Calculated properties

Q: What does SCAN give for Ti4NbVSi4 (space group P4/m)?
A: The volume of the unit cell is 148.9 Å³ and the number of atoms in the cell is 10.

Task: estimate the DFT (PBEsol) result for ordered Mg0.5Cd0.5S (space group No. 156).
Answer: unit-cell volume 95.86 Å³ and number of atoms in the cell 4

Q: What does r2SCAN+rVV10 give for ScClBr2 (space group No. 12)?
A: The cell volume is 464.8 Å³ and the number of atoms in the cell is 16.

Q: What does r2SCAN meta-GGA give for MgLi2SiTe4 (space group I-42m)?
A: The volume of the conventional unit cell is 486.0 Å³ and the number of formula units Z is 2.

Q: What does r2SCAN meta-GGA give for Rb2KTeH (space group No. 123)?
A: The unit cell volume (Z = 1) is 169.0 Å³ and the volume per atom is 33.80 Å³.

Q: What does HSE06 hybrid DFT give for Ta3AgAu2 (space group C2/m)?
A: The volume of the unit cell is 207.6 Å³ and the number of atoms in the cell is 12.

Task: estimate the r2SCAN meta-GGA result for Mg3Hg4Pb (space group No. 229).
Answer: unit cell volume 365.4 Å³ and number of formula units Z 2

Q: What does r2SCAN meta-GGA give for GaGeIr2O8 (space group No. 71)?
A: The unit cell volume (24 atoms) is 245.0 Å³.

Task: estimate the r2SCAN meta-GGA result for K2TeSe3 (space group P21/c).
Answer: volume of the conventional unit cell 870.7 Å³, number of formula units Z 4 and volume per atom 36.28 Å³

Q: What does DFT (PBEsol) give for LiFeF4 (space group No. 65)?
A: The unit-cell volume (Z = 2) is 131.0 Å³.

Task: estimate the MACE-MPA-0 (machine-learned potential) result for RbRhSe2 (space group No. 166).
Answer: volume of the conventional unit cell (hexagonal axes, 12 atoms) 299.2 Å³

Q: What does DFT (PBEsol) give for SnTe2 (tin ditelluride) (space group No. 227)?
A: The unit cell volume is 1457 Å³ and the number of atoms in the cell is 48.

Q: What does DFT (PBEsol) give for FePdNi2Pt (space group No. 1)?
A: The cell volume (10 atoms) is 125.0 Å³ and the volume per atom is 12.50 Å³.

Task: estimate the optB88-vdW result for 3R-NbS2 (space group R3m).
Answer: conventional cell volume (hexagonal axes, Z = 3) 176.1 Å³

Task: estimate the HSE06 hybrid DFT result for CaVAsO6 (space group No. 149).
Answer: volume of the conventional unit cell (Z = 1) 105.4 Å³

Q: What does SOGGA give for Nb2VMn3 (space group P4/mmm)?
A: The cell volume (Z = 1) is 77.95 Å³.